First-principles data

crystal & space group & functional & result \\
\hline
YbAg$_2$P$_2$ & P$\bar{3}$m1, No. 164 & mBEEF & volume of the conventional unit cell (Z = 1) 98.86 Å³ \\
In$_4$Te$_7$Se$_3$ & P2/m, No. 10 & r2SCAN+rVV10 & volume of the conventional unit cell 914.5 Å³; number of formula units Z 2 \\
CoPdAu & P4/nmm, No. 129 & DFT-r2SCAN & volume of the conventional unit cell (6 atoms) 87.90 Å³ \\
Sr$_3$MnFeO$_7$ & Cmmm, No. 65 & SevenNet-l3i5 (machine-learned potential) & volume of the conventional unit cell 622.8 Å³; number of formula units Z 4; volume per atom 12.98 Å³ \\